At the r2SCAN meta-GGA level, La3Zn2Al3 [Cmcm] shows a K_0 of 54 GPa. According to r2SCAN+rVV10, Cu2ReBr6 [Pnn2] has a density of 5.73 g/cm^3, an energy relative to competing phases of 53 meV per atom and an E_coh of 3.17 eV/atom.